Simulation summary

We ran revTPSS on ZrRuSi (P-62m) and found that its unit cell volume (Z = 3) is 141.2 Å³ and its volume per atom is 15.69 Å³.

When trigonal Mg2SnTe3 (P-3m1) is calculated with r2SCAN meta-GGA, the unit cell volume (Z = 1) is 171.0 Å³.

When trigonal Ba3Fe2PtO9 (P-3m1) is calculated with r2SCAN+U, the unit cell volume is 197.4 Å³ and the number of atoms in the cell is 15.

We ran r2SCAN+rVV10 on hexagonal CaGa2As2 (P6_3/mmc) and found that its unit cell volume is 226.2 Å³, its number of formula units Z is 2 and its volume per atom is 22.62 Å³.

When bct elemental tin (I4/mmm) is calculated with DFT (PBEsol), the unit cell volume (2 atoms) is 52.48 Å³.

We ran r2SCANh on rhombohedral Sc7In24SbS48 (R3) and found that its unit cell volume (hexagonal axes) is 5287 Å³ and its number of atoms in the cell is 240.

When tetragonal CsRbOsO4 (I-4) is calculated with DFT-LDA, the unit cell volume is 336.2 Å³ and the number of atoms in the cell is 14.

We ran r2SCAN meta-GGA on trigonal MnCm6Si2S14 (P3) and found that its unit cell volume is 499.3 Å³ and its number of atoms in the cell is 23.

We ran vdW-DF2 on orthorhombic WMoPt2 (Pmmm) and found that its unit cell volume is 67.00 Å³ and its number of formula units Z is 1.

When Zr6BSnSi (P-62c) is calculated with PET-OMat-S (machine-learned potential), the unit cell volume is 356.5 Å³ and the number of atoms in the cell is 18.

When rhombohedral AcAgO2 (R-3m) is calculated with r2SCANh, the unit cell volume (hexagonal axes) is 253.9 Å³ and the number of formula units Z is 3.

When monoclinic Li3NpS4 (C2/c) is calculated with MACE-MPA-0 (machine-learned potential), the unit cell volume (Z = 4) is 605.0 Å³.

When CdAsP (I212121) is calculated with r2SCAN+rVV10, the unit cell volume is 280.7 Å³, the number of atoms in the cell is 12 and the volume per atom is 23.39 Å³.

When γ-copper monobromide is calculated with DFT (PBEsol), the unit cell volume (8 atoms) is 176.7 Å³.

When rhombohedral InGa4P2Bi3 (R3m) is calculated with HSE06 hybrid DFT, the unit cell volume (hexagonal axes) is 845.2 Å³, the number of atoms in the cell is 30 and the volume per atom is 28.17 Å³.

When hexagonal Hg (quicksilver) (P6/mmm) is calculated with PBE+D3, the unit cell volume is 85.26 Å³ and the number of atoms in the cell is 3.

When monoclinic AcAlN2 (P2_1/c) is calculated with r2SCAN+rVV10, the unit cell volume is 247.5 Å³ and the number of formula units Z is 4.

We ran r2SCAN meta-GGA on cubic HfPdAgIn (F-43m) and found that its unit cell volume is 290.8 Å³ and its number of atoms in the cell is 16.

We ran DFT (PBEsol) on rhombohedral In2Al5As5Bi2 (R3m) and found that its unit cell volume (hexagonal axes) is 1124 Å³, its number of atoms in the cell is 42 and its volume per atom is 26.76 Å³.

When ZnAl2Se4 (I-42m) is calculated with DFT (PBE), the unit cell volume (14 atoms) is 345.3 Å³.

When rhombohedral Cu6Zn (R-3m) is calculated with DFT (PBEsol), the unit cell volume (hexagonal axes) is 244.6 Å³ and the number of atoms in the cell is 21.

We ran r2SCAN+SOC on NbAl (Cmcm) and found that its unit cell volume (8 atoms) is 134.8 Å³ and its volume per atom is 16.85 Å³.

We ran r2SCAN meta-GGA on monoclinic LiCoF4 (P2_1/c) (remark: not the ground state) and found that its unit cell volume (Z = 2) is 127.8 Å³.

We ran DFT (PBEsol) on Sc2SSe2 (Immm) and found that its unit cell volume is 221.9 Å³ and its number of atoms in the cell is 10.

We ran r2SCAN meta-GGA on monoclinic CaSe2 (C2/c) and found that its unit cell volume (12 atoms) is 311.7 Å³.

When hexagonal CsTaCl6 (caesium hexachlorotantalate) (P6_3mc) is calculated with HSEsol, the unit cell volume is 553.3 Å³ and the number of atoms in the cell is 16.

We ran MACE-MPA-0 (machine-learned potential) on monoclinic Y2C2N4O (C2/c) and found that its unit cell volume is 453.8 Å³, its number of formula units Z is 4 and its volume per atom is 12.61 Å³.

We ran DFT-LDA on tetragonal Zr2CS2 (I4/mmm) and found that its unit cell volume (10 atoms) is 192.6 Å³ and its volume per atom is 19.26 Å³.

We ran PET-OMat-S (machine-learned potential) on hexagonal W2Fe3P (P6_3/mmc) and found that its unit cell volume (Z = 2) is 144.2 Å³.

We ran r2SCAN meta-GGA on orthorhombic Mg2MnRuN4 (C222_1) and found that its unit cell volume is 601.0 Å³ and its number of formula units Z is 8.

We ran mBEEF on tetragonal AuAg4 (I4/m) and found that its unit cell volume (10 atoms) is 173.4 Å³.

When orthorhombic Ba5In2Sb6 (Pbam) is calculated with r2SCAN+rVV10, the unit cell volume is 988.3 Å³ and the number of atoms in the cell is 26.